DFT results

revPBE0+SOC predicts that monoclinic Ga₂Au₂SeTe₃ (C2, no. 5) has a volume of the conventional unit cell of 464.2 Å³, a number of formula units Z of 2 and a volume per atom of 29.01 Å³.
HSE predicts that TeO2 (P41212) has a volume of the conventional unit cell (Z = 4) of 213.5 Å³.
GGA-PBE gives orthorhombic Ni₁₁SbAs₂ (Amm2, no. 38) a conventional cell volume (Z = 2) of 329.8 Å³.
PET-OMat-S (machine-learned potential) gives rock-salt tin(II) selenide (Fm3̄m, no. 225) a unit cell volume (Z = 4) of 222.2 Å³ and a volume per atom of 27.77 Å³.
LDA gives zinc-blende indium(III) antimonide a cell volume of 272.0 Å³, a number of formula units Z of 4 and a volume per atom of 34.00 Å³.
r²SCAN+rVV10 gives Sc2GaTe (R-3m) a volume of the conventional unit cell (hexagonal axes, Z = 3) of 275.9 Å³.
r²SCANh gives triclinic CdSb₃₂O₄₇ (P1, no. 1) a volume of the conventional unit cell (Z = 1) of 1418 Å³ and a volume per atom of 17.73 Å³.
HSE gives orthorhombic Ta-W compound TaW₃ (Immm, no. 71) a unit-cell volume (8 atoms) of 130.0 Å³.
SevenNet-l3i5 (machine-learned potential) gives orthorhombic cadmium tin zinc telluride (CdSnZn₂Te₄) (Aem2, no. 39) a volume of the unit cell (Z = 4) of 1117 Å³.
GGA-PBEsol predicts that orthorhombic Ta-V-W-Mo compound TaVWMo (Cmmm, no. 65) has a unit cell volume (Z = 4) of 245.4 Å³.
r²SCAN+D3(BJ) gives rhombohedral potassium magnesium antimonide (KMg₄Sb₃) (R3̄m, no. 166) a unit-cell volume (hexagonal axes, Z = 3) of 713.0 Å³.
PET-OMat-S (machine-learned potential) gives orthorhombic Mn-In-Ga compound Mn₂InGa₂ (Cmmm, no. 65) (remark: not the ground state) a unit cell volume of 164.4 Å³ and a number of atoms in the cell of 10.
PET-MAD-S 1.6 (machine-learned potential) predicts that LaCuAl3 (I4mm) has a unit cell volume (10 atoms) of 195.4 Å³.
LAK predicts that orthorhombic calcium palladium aluminum silicide (CaPdAl₂Si) (Fmm2, no. 42) has a conventional cell volume (20 atoms) of 374.4 Å³.
PET-OMAD-S+D3(BJ) (machine-learned potential) gives orthorhombic cesium copper vanadium sulfide (CsCu₂VS₄) (Ama2, no. 40) a volume of the unit cell (32 atoms) of 679.6 Å³.
SCAN gives rhombohedral calcium palladium germanide (Ca₂Pd₃Ge) (R3̄m, no. 166) a cell volume V (hexagonal axes, 18 atoms) of 331.6 Å³.
GGA-PBEsol gives orthorhombic Nb-Ir compound NbIr₅ (Cmmm, no. 65) a cell volume V (Z = 2) of 173.6 Å³ and a volume per atom of 14.46 Å³.
r²SCAN gives LaRhSn (P-62m) a volume of the conventional unit cell of 207.3 Å³ and a number of atoms in the cell of 9.
HSE predicts that hexagonal barium ferrite (P6₃/mmc, no. 194) has a volume of the unit cell (64 atoms) of 696.3 Å³.
MACE-MPA-0 (machine-learned potential) gives rhombohedral tin germanide (SnGe) (R3m, no. 160) a volume of the unit cell (hexagonal axes, 30 atoms) of 883.4 Å³.
GGA-PBEsol gives monoclinic Co-Pt compound Co₃Pt₇ (C2/m, no. 12) a unit cell volume (20 atoms) of 276.6 Å³ and a volume per atom of 13.83 Å³.
GGA-PBE gives tetragonal calcium lead tin oxide (Ca₂PbSnO₆) (I4/m, no. 87) a unit cell volume of 281.5 Å³ and a number of atoms in the cell of 20.
HSE predicts that orthorhombic Ti-Ru-Al compound Ti₅Ru₆Al (Immm, no. 71) has a unit cell volume of 337.3 Å³, a number of formula units Z of 2 and a volume per atom of 14.05 Å³.
TM gives cubic Pt-Cu compound PtCu₂ (Fm3̄m, no. 225) a unit cell volume of 185.7 Å³ and a number of atoms in the cell of 12.
LDA predicts that defect chalcopyrite zinc gallium selenide has a cell volume V (Z = 2) of 320.9 Å³ and a volume per atom of 22.92 Å³.
PET-OMat-S (machine-learned potential) predicts that orthorhombic vanadium tungsten nitride (VWN₂) (Imm2, no. 44) has a conventional cell volume of 76.05 Å³ and a number of formula units Z of 2.
HSEsol gives tetragonal MgLiOF (P4/mmm, no. 123) a cell volume of 34.36 Å³, a number of formula units Z of 1 and a volume per atom of 8.590 Å³.
r²SCAN predicts that tetragonal Ir-Au-Zn compound IrAuZn₂ (P4/mmm, no. 123) has a volume of the unit cell (4 atoms) of 57.60 Å³.
r²SCAN+rVV10 predicts that trigonal cesium rubidium chloride (Cs₂RbCl₃) (P3̄m1, no. 164) has a unit cell volume of 235.4 Å³ and a number of atoms in the cell of 6.
GGA-PBEsol gives orthorhombic V-Ag-Au compound VAg₃Au (Cmcm, no. 63) (remark: not the ground state; doubtful) a volume of the unit cell (Z = 4) of 319.5 Å³.
PET-OMAD-S (machine-learned potential) gives hexagonal silicon dioxide (P6₄22, no. 181) a unit-cell volume (9 atoms) of 124.7 Å³.
EAM (force field) predicts that fcc gold has a cell volume V (4 atoms) of 67.92 Å³.